Computed values

Calculations on Nb$_2$FeCa$_2$O$_8$ (space group C2/c, #15) with r2SCAN+U yield a Ca-site V$_{zz}$ of 4.05 ×10²¹ V/m², a Ca quadrupolar asymmetry parameter η$_Q$ of 0.86, a modulus of the calcium nuclear quadrupole coupling e²Qq/h of 4.00 MHz, a highest Ca NQR frequency of 0.790 MHz, a Fe-site V$_{zz}$ of 13.5 ×10²¹ V/m² and a Fe quadrupolar asymmetry parameter η$_Q$ of 0.15.

With PET-MAD-S 1.6 (machine-learned potential), we obtain for ZnLiTlS$_2$ (space group I$\bar{4}$m2, #119) (remark: without LO-TO splitting) a highest phonon wavenumber at q = 0 (without LO–TO splitting) of 427 cm⁻¹.

Calculations on AlK$_6$Te$_4$Cl (space group P6$_3$mc, #186) with r2SCAN+rVV10 yield a cell volume per atom of 35.3 Å^3/atom.

With r²SCAN, we obtain for Cs2AgP2O7 (space group Cc) an effective mass of holes at 6° to the ab-plane normal of 3.2 m_0 and a hole effective mass at 6° from the a axis of 16 m_0.

With optB88-vdW, we obtain for YAgSTe (space group R-3m) a calculated lowest direct bandgap of 1.844 eV.

With PBEsol, we obtain for BaAs (space group P-62m) a lowest zone-center optical phonon frequency (negative if imaginary) of 60.71 cm⁻¹, a lattice thermal conductivity (κ$_{xx}$ + κ$_{yy}$ + κ$_{zz}$)/3 at 300 K of 1.704 W m-1 K-1, a phonon thermal conductivity perpendicular to the c-axis at 300 K of 1.778 W m-1 K-1, a lattice contribution to the c-axis thermal conductivity at 300 K of 1.557 W m-1 K-1 and an isotropic average of the lattice thermal conductivity tensor at 300 K in the absence of isotopic disorder of 1.707 W m-1 K-1.

With HISS, we obtain for rock-salt TiC (uniaxially strained by +1% along [111]) a lowest zone-center optical phonon frequency (negative if imaginary) of 517.1 cm⁻¹.

With r2SCAN+rVV10 with HSE06 band edges, we obtain for Sb on Se's site in RbAgSe4 (space group P212121) (site 4a at 0.14 0.36 0.82) a number of unpaired electrons in the +1 charge state of 0.00, a number of unpaired electrons in the 0 charge state of 1 and a number of unpaired electrons in the -1 charge state of 0.00.

Calculations on GaZr$_2$P$_3$O$_{12}$ (space group R$\bar{3}$c, #167) with r²SCAN yield an average Bader charge of Ga of 0.87 e, an average Bader charge of Zr of 2.83 e, an average Bader charge of P of 3.91 e and an average Bader charge of O of -1.52 e.

With r²SCAN, we obtain for Ba3Ca4Sn4 (space group Immm) a distance to the convex hull of 12 meV/atom, a cohesive energy (E$_{coh}$) of 3.30 eV atom⁻¹, a theoretical density of 4.31 g/cc and a heat of formation with spin-orbit effects included of -0.803 eV atom⁻¹.

Calculations on Mg2As (space group I4/mmm) with r²SCAN yield a Fermi-level DOS projected onto As 4s orbitals (per eV per As atom) of 0.016 and a Fermi-level DOS projected onto As 4p orbitals (per eV per As atom) of 0.18.

With r²SCAN, we obtain for Ga$_3$Rh$_4$MgCa$_2$ (space group P$\bar{4}$m2, #115) a modulus of the magnesium nuclear quadrupole coupling e²Qq/h of 1.76 MHz and a highest Mg NQR frequency of 0.528 MHz.

With r²SCAN, we obtain for Ba3Zr2TiO9 (space group P-3m1) (at 300 K) a cubic anharmonicity of the forces at classical thermal amplitudes as a percentage of the harmonic term of 13, a four-phonon percentage of the total scattering rate of heat-carrying phonons of 11 and a coherence contribution to lattice thermal conductivity in percent of 18.

Calculations on the Li$_{\mathrm{Zn}}$ defect (5-fold site) in SnZn$_3$Pt$_4$Ca$_2$ (space group P$\bar{4}$m2, #115) (sublattice concentration 1/12) with PET-OMAD-S (machine-learned potential) yield a substitution energy of 0.47 eV.

With r²SCAN, we obtain for K2MgWO2(PO4)2 (space group P41212) an average Bader charge of K of 0.89 e, an average Bader charge of Mg of 1.78 e, an average Bader charge of W of 3.16 e, an average Bader charge of P of 3.88 e and an average Bader charge of O of -1.45 e.

With r²SCAN, we obtain for NaBa3Ir2O9 (space group P63/mmc) a shear modulus of 33.6 GPa, a Young's modulus (Y) of 89.8 GPa, a Poisson's ratio (μ) of 0.34, a theoretical density of 7.38 g/cc, a bulk modulus B of 91.2 GPa and a universal anisotropy factor A$_U$ of 1.1.

With r²SCAN, we obtain for Pt3Ag5 (space group Cmmm) (+6.75% shear strain between [100] and [010]) an average DOS within approximately ±0.2 eV of the Fermi level of 0.423 states/eV per atom, a strain energy per atom of 13.22 meV/atom and a stress in shear of 3.887 GPa.

Calculations on the S$_{\mathrm{Br}}$ defect (4-fold site) in Ag$_2$CsBr$_3$ (space group Cmcm, #63) (sublattice concentration 1/12) with r²SCAN yield a substitution energy of 1.72 eV.

Calculations on Pa$_2$SbN$_2$ (space group I4/mmm, #139) with r²SCAN yield a DOS at E$_F$ with SOC of 0.22 per eV per atom.

Calculations on PtSeS (space group R$\bar{3}$m, #166) with r2SCAN+rVV10 yield a B/G ratio of 1.71, a v$_l$ of 3.18 km/s, a transverse sound velocity of 1.82 km/s, an average elastic wave velocity v$_m$ of 2.02 km/s, a Debye temperature θ$_D$ of 221 K and a minimum phonon thermal conductivity of 0.51 W m-1 K-1.

With r²SCAN, we obtain for Tc5Si (space group C2/m) a cell volume per atom of 13.7 Å^3/atom.

Calculations on RhMgCa$_2$O$_6$ (space group P2$_1$/c, #14) with r²SCAN yield a hole eff. mass (b direction) of 3.0 m_0, an effective mass of holes at 7° to the ab-plane normal of 3.0 m_0 and a hole effective mass at 7° from the a axis of 4.5 m_0.

Calculations on PtRh$_3$B$_2$ (space group Pm, #6) with r²SCAN yield a width of the energy range where the principal components of Re ε differ in sign of 0.00 eV and an average interband contribution to Im(ε) in the 800–2500 nm range of 43.

Calculations on Lu$_3$CaCO$_3$ (space group Pmmm, #47) with r²SCAN yield a smallest principal plasma frequency ħω_p of 3.41 eV, an ω$_p$,mid/ω$_p$,max (principal values) of 0.94, a total solar absorptance of a smooth, flat surface of 56 %, a T$_{vis}$ (daylight, 200 nm thick film) of 5 %, a plasmonic FOM (−Re ε/Im ε) at 555 nm of 0.00 and a reflectivity R(λ = 555 nm) of 13 %.